Ir$_{4}$Pt$_{6}$Ni$_{2}$CuAu$_{3}$ (P1, triclinic) was studied in BEEF-vdW, where its conventional cell volume (Z = 1) equals 244.9 Å³.
Within mBEEF, Zr$_{2}$NbMo$_{3}$ (R$\bar{3}$m, rhombohedral) is found to have a unit cell volume (hexagonal axes, 18 atoms) of 330.1 Å³.